Ag3GeF8 (C222) | hybrid DFT (HSE06) | sizes of the largest moments within atomic spheres (Ag) 0.25 μB | sizes of the largest moments within atomic spheres (F) 0.14 μB
Rb2UF6 (Cmcm) | hybrid DFT (HSE06) | sizes of the largest moments within atomic spheres (U) 1.67 μB